Simulation summary

With r2SCAN, we obtain for cubic Sc3In an interband ε2 (0.5 eV) of 54, an interband ε2 (0.75 eV) of 36, an interband ε2 (1 eV) of 31, an interband ε2 (1.25 eV) of 30, an interband ε2 (1.5 eV) of 25 and an interband ε2 (2 eV) of 14.

With r2SCAN, we obtain for Ti4CrAu3 (space group P4/mmm, #123) a largest spin moment within a sphere of 1.63 μB.

With r2SCAN+rVV10, we obtain for Ba2TbInSe5 (space group Cmc2_1, #36) a shear modulus of 23.1 GPa, a Young's modulus of 58.3 GPa, a Poisson ratio of 0.26, a density of 5.85 g/cm³, a hydrostatic bulk modulus of 39.8 GPa and a universal anisotropy index of 0.51.

With r2SCAN+rVV10, we obtain for Y2SnTe4 (space group C2/m, #12) a rms displacement at 298 K (Y, a) of 0.127 Å, a rms displacement at 298 K (Y, b) of 0.107 Å, a rms displacement at 298 K (Y, c) of 0.105 Å, a rms displacement at 298 K (Sn, a) of 0.135 Å, a rms displacement at 298 K (Sn, b) of 0.135 Å and a rms displacement at 298 K (Sn, c) of 0.146 Å.

Calculations on Tl4PaS4 (space group C2/m) with r2SCAN+rVV10 shifted to the HSE06 gap yield a theoretical onset above band gap of 0.05 eV, an onset of direct absorption at 10 per μm of 3.82 eV, a direct absorption at 589 nm of 3.2 per μm and an efficiency of an ideal solar cell 0.5 μm thick by direct absorption of 27.5 %.

With r2SCAN, we obtain for ErAu2In (space group Fm-3m, #225) a bulk modulus of 107 GPa.

With r2SCAN, we obtain for Na2Bi(CO3)(PO4) (space group P2_1/m, #11) a volume of 14.2 Å³/atom.

Calculations on NiMnV2O7 (space group C2) with r2SCAN+U yield an elastic constant (C46) of -3.0 GPa.

With BEEF-vdW, we obtain for Ti5Co (space group P4/mmm) a volume of 15.8 Å³/atom.

Calculations on YPt2In7 (space group I4/mmm, #139) with r2SCAN yield an interband ε2 (0.5 eV) of 115, an interband ε2 (0.75 eV) of 79, an interband ε2 (1 eV) of 39, an interband ε2 (1.25 eV) of 22, an interband ε2 (1.5 eV) of 18 and an interband ε2 (2 eV) of 20.

With PET-OMAD-S (machine-learned potential), we obtain for ZrCuAg (space group I4mm, #107) a lowest optical phonon at the zone centre (negative if imaginary) of 152.1 cm⁻¹.

Calculations on KEuVO4 (space group Cmcm, #63) with r2SCAN yield a magnetic moment of 1.00 μB/atom.